We ran DFT (r2SCAN) on Ga3AlAs3Sb (space group R3m) (+3.6% shear strain between [0001] and [1-100]) and found that its E_strained − E_unstrained is 3.782 meV per atom and its shear stress component is 1.399 GPa.

We ran PET-OMat-S (machine-learned potential) on Sc₃P₂Bi (space group P6₃/mmc) (-4.5% uniaxial deformation along [0001]) and found that its E_strained − E_unstrained is 17.50 meV per atom and its uniaxial stress (+ tensile, − compressive) is -5.341 GPa.

We ran PET-OMat-S (machine-learned potential) on TiCu2Al (space group Fm-3m) (+1.6% biaxial strain in the (001) plane, other dimensions held) and found that its E_strained − E_unstrained is 5.868 meV per atom and its average in-plane stress (tensile positive) is 4.173 GPa.

We ran DFT (r2SCAN) on Mg₂ZnN₂ (space group I4/mmm) (-2.4% (100) biaxial strain) and found that its E_strained − E_unstrained is 16.59 meV per atom and its average in-plane stress (tensile positive) is -9.589 GPa.

We ran PET-OMat-S+D3(BJ) (machine-learned potential) on ordered CsO₄I₀.₅Br₀.₅ (space group I4̄m2) ((001)-plane biaxial strain: +1.5%, cell clamped out of plane) and found that its E_strained − E_unstrained is 1.113 meV per atom and its average in-plane stress (tensile positive) is 0.521 GPa.

We ran PET-OMat-S (machine-learned potential) on Pd₂Au₈InSn (space group P1̄) ((001)-plane biaxial strain: -2.25%, cell clamped out of plane) and found that its E_strained − E_unstrained is 15.93 meV per atom and its average in-plane stress (tensile positive) is -6.675 GPa.

We ran DFT (r2SCAN) on cubic Na3Sb (space group Fm-3m) (+2.25% biaxial strain in the (001) plane, other dimensions held) and found that its E_strained − E_unstrained is 3.095 meV per atom and its average in-plane stress (tensile positive) is 0.929 GPa.

We ran DFT (PBEsol) on hexagonal lithium peroxide ((0001)-plane biaxial strain: +1.6%, cell clamped out of plane) and found that its E_strained − E_unstrained is 2.204 meV per atom and its average in-plane stress (tensile positive) is 3.469 GPa.